Formula & Symmetry & Method & Result \\
\hline
wurtzite-stannite Cu$_{2}$CdSiSe$_{4}$ & - & r2SCAN & dE_g/dT due to thermal expansion at 300 K -0.14 meV/K; zero-point lattice expansion (ZPLE) contribution to the band gap ZPR -22 meV; thermal expansion contribution to the band gap renormalization at 300 K (including zero-point expansion) -48 meV \\
cubic Mg$_{2}$GeO$_{4}$ & Fd$\bar{3}$m & r2SCAN & bandgap temperature coefficient dE_g/dT at 300 K -0.78 meV/K; energy gap shift due to zero-point motion -618 meV; vibrational correction to the energy gap at 300 K including zero-point motion -726 meV; change in band gap from 0 to 300 K -108 meV; average high-frequency dielectric constant ε$_{∞}$ 3.20 \\